Computed values

[PET-OMat-S (machine-learned potential)] monoclinic In2Ga3Al3N8 (space group Pm): unit cell volume (16 atoms) = 197.5 Å³, volume per atom = 12.34 Å³
[rVV10] Ge2S3Te (space group P3m1): volume of the unit cell = 136.7 Å³, number of formula units Z = 1
[GGA-PBE] ScIn2GaO6 (space group R3): cell volume (hexagonal axes, 30 atoms) = 363.8 Å³
[GGA-PBEsol] tetragonal K5Sr2Bi3 (space group I4/mmm): volume of the unit cell (20 atoms) = 856.0 Å³
[GGA-PBE] K4Cl3Br (space group Pmmm): volume of the conventional unit cell = 236.5 Å³, number of formula units Z = 1, volume per atom = 29.57 Å³
[GGA-PBEsol] rhombohedral LaY2Ni9 (space group R-3m): conventional cell volume (hexagonal axes) = 508.0 Å³, number of formula units Z = 3
[PET-MAD-S 1.6+D3(BJ) (machine-learned potential)] rhombohedral PbSiCS (space group R3m): volume of the conventional unit cell (hexagonal axes) = 260.7 Å³, number of formula units Z = 3
[PET-MAD-S 1.6 (machine-learned potential)] B2 CoGa: conventional cell volume (2 atoms) = 22.87 Å³
[SevenNet-l3i5 (machine-learned potential)] cubic MgPt (space group P2_13): conventional cell volume = 132.0 Å³, number of atoms in the cell = 8, volume per atom = 16.50 Å³
[PET-OMat-S+D3(BJ) (machine-learned potential)] rock-salt CsCl: conventional cell volume = 339.7 Å³, number of atoms in the cell = 8
[r²SCAN] Mn3As (space group Cmcm): volume of the unit cell = 226.4 Å³, number of atoms in the cell = 16
[optB88-vdW] orthorhombic Mo2STe3 (space group Imm2): volume of the unit cell = 611.3 Å³, number of atoms in the cell = 24
[DFT-LDA] monoclinic Zn2Sn2Se3Te (space group Cm): volume of the unit cell = 404.2 Å³, number of atoms in the cell = 16
[r²SCAN+SOC] C15 SrPd2: conventional cell volume (24 atoms) = 484.9 Å³
[SevenNet-l3i5 (machine-learned potential)] orthorhombic Ti3CoSi2 (space group Pnnm): volume of the conventional unit cell = 171.7 Å³, number of formula units Z = 2, volume per atom = 14.30 Å³
[r²SCAN] tetragonal SrIrGe3 (space group I4mm): volume of the conventional unit cell (10 atoms) = 202.7 Å³